DFT results

1. KGdMnSe3 (Cmcm): r2SCAN+rVV10 volume 27.7 Å³ per atom
2. NbSiTe6 (C2/m): r2SCAN+rVV10 barrier to sliding 5.92 meV/Å², barrier to sliding, at the harder gap if there are two 5.92 meV/Å²